NaHfO(PO4) (space group C2/c, #15) by r²SCAN => Bader partial charge averaged over Na sites 0.90 e, Bader partial charge averaged over Hf sites 2.78 e, Bader partial charge averaged over P sites 3.89 e, Bader partial charge averaged over O sites -1.51 e